First-principles data

HSE06 run on cubic strontium peroxide (SrO2) (Pa-3) finished: unit cell volume = 190.5 Å³, number of atoms in the cell = 12, volume per atom = 15.87 Å³
CHGNet 0.3.0 (machine-learned potential) run on tetragonal K2CoPtF6 (P4/mmm) finished: cell volume (10 atoms) = 152.7 Å³
r2SCAN run on Pd8CuZn2 (C2/m) finished: volume of the unit cell (22 atoms) = 315.5 Å³
rev-vdW-DF2 run on hexagonal WNb2S4Se2 (P-6m2) finished: cell volume V = 180.6 Å³, number of atoms in the cell = 9
r2SCAN run on Fe2CoGe (C2/m) finished: cell volume (8 atoms) = 97.80 Å³
HSE06 run on monoclinic Hg2W9O27 (Cm) finished: unit cell volume = 2186 Å³, number of atoms in the cell = 152
SevenNet-l3i5 (machine-learned potential) run on trigonal Pt2PdCo3 (P3m1) finished: unit cell volume = 82.25 Å³, number of atoms in the cell = 6
r2SCAN run on triclinic LaCoN3 (P-1) finished: unit-cell volume (10 atoms) = 154.1 Å³